DFT results

1. Bi2TiAlO6 (P4/mmm): MACE-MPA-0 (machine-learned potential) unit-cell volume (10 atoms) 117.6 Å³
2. antifluorite Li2Te (Fm-3m): PET-OMAD-S (machine-learned potential) unit-cell volume 268.0 Å³, number of formula units Z 4
3. AgPt3Cu2Al10 (Amm2): EAM (force field) unit-cell volume 487.9 Å³, number of atoms in the cell 32, volume per atom 15.25 Å³
4. Ba6Al4(B6O13)(B6O14)(BO3)2 (P-1): B3LYP unit-cell volume 1480 Å³, number of formula units Z 2, volume per atom 12.98 Å³
5. Zn2SnSiO6 (R3): DFT-PBEsol unit-cell volume (hexagonal axes, 30 atoms) 296.1 Å³, volume per atom 9.871 Å³
6. EuAlBO4 (I-4): DFT (r2SCAN) unit-cell volume 169.1 Å³, number of formula units Z 2
7. half-Heusler hafnium nickel tin (F-43m): PBE+D3 unit-cell volume 222.8 Å³, number of atoms in the cell 12
8. KAgSbCl6 (C2): PET-MAD-S 1.6 (machine-learned potential) unit-cell volume 547.4 Å³, number of formula units Z 2
9. Ba3MnAs3 (Cmce): r²SCAN+rVV10 unit-cell volume (Z = 8) 1815 Å³, volume per atom 32.41 Å³
10. Sc3TaCo4 (P4/mmm): DFT (r2SCAN) unit-cell volume (8 atoms) 122.2 Å³
11. Zn2ScPd2 (C2/m): r²SCAN+SOC unit-cell volume 158.4 Å³, number of atoms in the cell 10
12. RbCaBi (P4/nmm): DFT-PBE unit-cell volume 263.0 Å³, number of formula units Z 2
13. V2RhPd2 (I4/mmm): DFT-PBEsol unit-cell volume 136.1 Å³, number of formula units Z 2
14. calcite-type manganese(II) carbonate: DFT-PBEsol unit-cell volume (hexagonal axes) 300.3 Å³, number of atoms in the cell 30
15. PbCd3S4 (R3m): DFT-PBEsol unit-cell volume (hexagonal axes) 645.9 Å³, number of formula units Z 3
16. Zn2LaS3 (P-3m1): PET-OMat-S (machine-learned potential) (remark: doubtful: it relaxed to a cell whose proportions differ from the given one's by over 8%) unit-cell volume 127.8 Å³, number of atoms in the cell 6
17. NaHf2Ta5Bi (P4/nmm): DFT (r2SCAN) unit-cell volume 387.7 Å³, number of atoms in the cell 18
18. Ca2Y2CAs2 (P-6m2): DFT-PBEsol unit-cell volume 176.0 Å³, number of formula units Z 1
19. C8H5ClN2O6 (P-1): r²SCAN+rVV10 unit-cell volume (Z = 2) 474.8 Å³, volume per atom 10.79 Å³
20. AgBa2GaO5 (P4/mmm): DFT (r2SCAN) unit-cell volume 129.2 Å³, number of atoms in the cell 9
21. PtAl4 (R-3m): EAM (force field) (remark: doubtful: it relaxed to a cell whose proportions differ from the given one's by over 8%) unit-cell volume (hexagonal axes, Z = 3) 237.4 Å³, volume per atom 15.83 Å³
22. Mo6Ni7 (R-3m): DFT (r2SCAN) unit-cell volume (hexagonal axes, Z = 3) 493.0 Å³
23. NbTi3 (I4/mmm): DFT (r2SCAN) unit-cell volume (Z = 2) 140.1 Å³
24. Rb3LuBr6 (R-3): SevenNet-0 (machine-learned potential) unit-cell volume (hexagonal axes, 30 atoms) 1232 Å³
25. V2N (divanadium nitride) (R-3m): PET-OMAD-S (machine-learned potential) unit-cell volume (hexagonal axes) 92.48 Å³, number of atoms in the cell 9, volume per atom 10.28 Å³
26. In4Al4NP7 (Cm): DFT-PBE unit-cell volume 705.9 Å³, number of atoms in the cell 32
27. TaBiV2O10 (Pm): DFT-PBE unit-cell volume (14 atoms) 196.6 Å³
28. AlSiTe (R-3m): r²SCAN+rVV10 unit-cell volume (hexagonal axes, Z = 6) 488.2 Å³
29. LaNi2 (I4_1/amd): DFT-PBE unit-cell volume 232.7 Å³, number of formula units Z 4, volume per atom 19.39 Å³
30. FePTe (P2_1/c): DFT (r2SCAN) unit-cell volume 198.9 Å³, number of atoms in the cell 12
31. BaPt3Ga2 (P6/mmm): DFT-PBEsol unit-cell volume (6 atoms) 112.0 Å³
32. Bi3O4Cl (C2/c): revPBE unit-cell volume (32 atoms) 674.2 Å³